DFT results

PET-OMAD-S (machine-learned potential) gives GaAlLaCaSi$_{2}$ [C2/m] a B$_{0}$ of 65 GPa.